MgNiCo3O8 [R-3m, rhombohedral] was studied in r²SCAN+U, where its average Bader charge of Mg equals 1.76 e, its average Bader charge of Ni equals 1.38 e, its average Bader charge of Co equals 1.65 e and its average Bader charge of O equals -1.01 e.

TaNb8 [I4/mmm, tetragonal] was studied in r2SCAN, where its average Bader charge of Ta equals -0.15 e and its average Bader charge of Nb equals 0.02 e.

Within r2SCAN, Pd2InAl [P4/mmm] is found to have an average Bader charge of Pd of -1.21 e, an average Bader charge of In of 0.51 e and an average Bader charge of Al of 1.90 e.

Cs3CePu2Se6 [C2/m, monoclinic] was studied in r²SCAN+rVV10, where its average Bader charge of Cs equals 0.77 e, its average Bader charge of Ce equals 1.81 e, its average Bader charge of Pu equals 1.75 e and its average Bader charge of Se equals -1.27 e.

ordered Cs0.25Rb0.25K0.5I [P2/m, monoclinic] was studied in r²SCAN+rVV10, where its average Bader charge of Cs equals 0.80 e, its average Bader charge of Rb equals 0.83 e, its average Bader charge of K equals 0.83 e and its average Bader charge of I equals -0.82 e.

TiNbI6 [C2/m, monoclinic] was studied in r²SCAN+U+rVV10, where its average Bader charge of Ti equals 1.59 e, its average Bader charge of Nb equals 1.44 e and its average Bader charge of I equals -0.51 e.

Mn2AsTe [P-6m2, hexagonal] was studied in r2SCAN, where its average Bader charge of Mn equals 0.94 e, its average Bader charge of As equals -1.03 e and its average Bader charge of Te equals -0.84 e.

Within r²SCAN+rVV10, C4H8N6 [P21/c, monoclinic] is found to have an average Bader charge of C of 0.57 e, an average Bader charge of H of 0.17 e and an average Bader charge of N of -0.61 e.

HfRh2Pd [P4/mmm, tetragonal] was studied in r2SCAN, where its average Bader charge of Hf equals 1.80 e, its average Bader charge of Rh equals -0.61 e and its average Bader charge of Pd equals -0.57 e.

Ba4LuRe2O12 [R-3m, rhombohedral] was studied in r2SCAN, where its average Bader charge of Ba equals 1.62 e, its average Bader charge of Lu equals 2.17 e, its average Bader charge of Re equals 2.96 e and its average Bader charge of O equals -1.21 e.

Within r2SCAN, La6RhPt5 [C2/m, monoclinic] is found to have an average Bader charge of La of 1.52 e, an average Bader charge of Rh of -1.54 e and an average Bader charge of Pt of -1.52 e.

Within r2SCAN, TiRh4Zn2Sn [P4/mmm, tetragonal] is found to have an average Bader charge of Ti of 1.55 e, an average Bader charge of Rh of -0.78 e, an average Bader charge of Zn of 0.40 e and an average Bader charge of Sn of 0.76 e.

Within r2SCAN, ordered CaIrIn0.5Ga1.5 [Cm, monoclinic] is found to have an average Bader charge of Ca of 1.39 e, an average Bader charge of Ir of -1.62 e, an average Bader charge of In of 0.11 e and an average Bader charge of Ga of 0.11 e.

Within r2SCAN, ordered Ta0.75Nb0.25V2 [P3m1, trigonal] is found to have an average Bader charge of Ta of 0.19 e, an average Bader charge of Nb of 0.45 e and an average Bader charge of V of -0.13 e.

Within r2SCAN, LaYPd [P21/c, monoclinic] is found to have an average Bader charge of La of 1.00 e, an average Bader charge of Y of 0.95 e and an average Bader charge of Pd of -1.95 e.

BaPd4In2Sn [R-3m, rhombohedral] was studied in r2SCAN, where its average Bader charge of Ba equals 1.27 e, its average Bader charge of Pd equals -0.70 e, its average Bader charge of In equals 0.42 e and its average Bader charge of Sn equals 0.67 e.

Within r2SCAN, Na4U3MoN8 [R-3m, rhombohedral] is found to have an average Bader charge of Na of 0.85 e, an average Bader charge of U of 2.41 e, an average Bader charge of Mo of 1.67 e and an average Bader charge of N of -1.54 e.

Within r²SCAN+rVV10, Ga2Nb3S6 [R32] is found to have an average Bader charge of Ga of 0.64 e, an average Bader charge of Nb of 1.58 e and an average Bader charge of S of -1.00 e.

LaScIr4 [F-43m, cubic] was studied in r2SCAN, where its average Bader charge of La equals 1.45 e, its average Bader charge of Sc equals 1.67 e and its average Bader charge of Ir equals -0.78 e.

Tl4Ni7(PO4)6 [Cm, monoclinic] was studied in r²SCAN+U, where its average Bader charge of Tl equals 0.81 e, its average Bader charge of Ni equals 1.41 e, its average Bader charge of P equals 3.85 e and its average Bader charge of O equals -1.51 e.

Within r²SCAN+U, Tl2FeTiO6 [R3] is found to have an average Bader charge of Tl of 1.40 e, an average Bader charge of Fe of 1.94 e, an average Bader charge of Ti of 2.36 e and an average Bader charge of O of -1.18 e.

Li2SrSiTe4 [I-42m, tetragonal] was studied in r²SCAN+rVV10, where its average Bader charge of Li equals 0.88 e, its average Bader charge of Sr equals 1.52 e, its average Bader charge of Si equals 0.96 e and its average Bader charge of Te equals -1.06 e.

Within r2SCAN, Sr2Pt4AuAs3 [P-4m2, tetragonal] is found to have an average Bader charge of Sr of 1.46 e, an average Bader charge of Pt of -0.64 e, an average Bader charge of Au of -0.34 e and an average Bader charge of As of -0.01 e.

NbNiRhCu [I-4m2, tetragonal] was studied in r2SCAN, where its average Bader charge of Nb equals 1.33 e, its average Bader charge of Ni equals -0.33 e, its average Bader charge of Rh equals -0.83 e and its average Bader charge of Cu equals -0.18 e.

Within r²SCAN+U+rVV10, Sn2VBr6 [P21/c, monoclinic] is found to have an average Bader charge of Sn of 1.19 e, an average Bader charge of V of 1.34 e and an average Bader charge of Br of -0.62 e.

Ca4Si2O7F2 [P21/c, monoclinic] was studied in r2SCAN, where its average Bader charge of Ca equals 1.65 e, its average Bader charge of Si equals 3.31 e, its average Bader charge of O equals -1.64 e and its average Bader charge of F equals -0.85 e.

Sr2HoSbO6 [P21/c] was studied in r2SCAN, where its average Bader charge of Sr equals 1.62 e, its average Bader charge of Ho equals 2.17 e, its average Bader charge of Sb equals 3.05 e and its average Bader charge of O equals -1.41 e.

Within r²SCAN+rVV10, C14H14CdN6O3S2 [C2/c, monoclinic] is found to have an average Bader charge of Cd of 1.26 e, an average Bader charge of C of 0.45 e, an average Bader charge of O of -1.26 e, an average Bader charge of N of -1.35 e, an average Bader charge of H of 0.29 e and an average Bader charge of S of 0.14 e.

Within r²SCAN+rVV10, C2H14N2O6P2 [P21/c, monoclinic] is found to have an average Bader charge of C of 0.31 e, an average Bader charge of H of 0.25 e, an average Bader charge of P of 3.66 e, an average Bader charge of O of -1.52 e and an average Bader charge of N of -1.19 e.

Within r2SCAN, FePd8Au2 [C2/m, monoclinic] is found to have an average Bader charge of Fe of 0.90 e, an average Bader charge of Pd of -0.08 e and an average Bader charge of Au of -0.15 e.

Within r2SCAN, Sr3Ag4Al4 [I-43m, cubic] is found to have an average Bader charge of Sr of 1.36 e, an average Bader charge of Ag of -1.76 e and an average Bader charge of Al of 0.74 e.

LaInMo2O8 [P-3m1, trigonal] was studied in r²SCAN+U, where its average Bader charge of La equals 2.30 e, its average Bader charge of In equals 0.92 e, its average Bader charge of Mo equals 2.76 e and its average Bader charge of O equals -1.09 e.